Task: estimate the r2SCAN+rVV10 result for Br5Pb2Rb (I4/mcm, no. 140).
Answer: Br 4p-band center vs. VBM (occupied states) -1.36 eV

Q: What does DFT (r2SCAN) give for Ni3Pt3Sc2 (Pmmm, no. 47)?
A: The DOS at the Fermi level (SOC included) is 0.53 per eV per atom and the cohesive energy per atom with spin-orbit coupling (SOC) is 5.44 eV per atom.

Q: What does r2SCAN+rVV10 with HSE06 band edges give for AlGa3N4(010) [wurtzite (11-20)] on top of InGaP2(100) [zincblende (110)]?
A: The valence-band edge of AlGa3N4 above that of InGaP2 is -1.32 eV and the conduction-band edge of AlGa3N4 above that of InGaP2 is 0.63 eV.

Task: estimate the AFQMC on the volume (with the RPA's size correction) result for BaSrYNbO6 (F-43m).
Answer: AFQMC bulk modulus 146 GPa, V0 (AFQMC) 14.72 Å³/atom and AFQMC volume correction -0.8 %